Pm-3m ScAl3(110) on I-42d AgInS2(110)
functional: r²SCAN+rVV10
minimum interfacial distance: 2.37 angstrom
interfacial dipole shift: -1.18 eV